Formula & Space group & Method & Remark & Result \\
\hline
TlNb13O33 & Pmmm & r2SCAN & - & unit cell volume (Z = 1) 719.1 Å³ \\
LiSiF5 & P-1 & r2SCAN+rVV10 & - & conventional cell volume 144.9 Å³; number of formula units Z 2 \\
GaRuNi14 & Amm2 & r2SCAN & - & unit cell volume (Z = 2) 350.7 Å³ \\
Zn2Cu4Y3 & C2/m & SevenNet-l3i5 (machine-learned potential) & - & unit cell volume (18 atoms) 341.4 Å³ \\
GaAlSrS4 & I222 & HSE06 & - & unit cell volume (Z = 2) 333.0 Å³ \\
SnRh2SrAs & P4/nmm & r2SCAN & - & unit cell volume 200.7 Å³; number of atoms in the cell 10 \\
β-cobalt pyrophosphate & - & r2SCAN & - & unit cell volume (Z = 2) 236.5 Å³; volume per atom 10.75 Å³ \\
W4TaSiB2 & I4/mcm & r2SCAN & - & cell volume V (Z = 4) 410.6 Å³; volume per atom 12.83 Å³ \\
NiAs-type cobalt monoantimonide & P63/mmc & PBEsol & - & unit-cell volume 64.84 Å³; number of formula units Z 2; volume per atom 16.21 Å³ \\
ZnTe & F-43m & PBEsol+D3(BJ) & - & cell volume (8 atoms) 222.5 Å³; volume per atom 27.81 Å³ \\
In3TlEu2 & P3m1 & r2SCAN & - & volume of the unit cell 171.4 Å³; number of formula units Z 1 \\
ZnW2Ti3 & Cmmm & PBEsol & - & unit-cell volume 184.1 Å³; number of formula units Z 2 \\
C16H8S3 & P212121 & rVV10 & doubtful: the cell isn't fully relaxed & unit cell volume 1191 Å³; number of formula units Z 4 \\
SOF7B & R3 & HSE06+D3 & - & volume of the unit cell (hexagonal axes, 30 atoms) 568.8 Å³ \\
GaInP2 & P3m1 & PBEsol & - & cell volume V (4 atoms) 90.75 Å³ \\
InCuAg2 & P3m1 & PBEsol & - & cell volume (Z = 3) 206.3 Å³ \\
KTaP2O8 & P-3 & r2SCAN & - & cell volume V 180.0 Å³; number of atoms in the cell 12; volume per atom 15.00 Å³ \\
CdMgSi2As4 & I-4 & r2SCAN+rVV10 & - & cell volume V 374.6 Å³; number of formula units Z 2; volume per atom 23.41 Å³ \\
KWO3 & P63/mmc & r2SCAN & - & cell volume V 269.2 Å³; number of atoms in the cell 20 \\
Mo2HgPbS4 & P3m1 & r2SCAN & - & unit-cell volume 175.0 Å³; number of atoms in the cell 8 \\
Cd4Sb2Te & I4/mmm & PBEsol+D3(BJ) & - & unit-cell volume 421.4 Å³; number of formula units Z 2 \\
InZn3Pt4Ba2 & P-4m2 & r2SCAN & - & unit cell volume 214.5 Å³; number of formula units Z 1 \\
BaSnF6 & P2/m & r2SCAN & - & unit cell volume (8 atoms) 129.3 Å³ \\
CoNbO2F2 & C2/c & PBE+U & - & unit cell volume 314.2 Å³; number of atoms in the cell 24 \\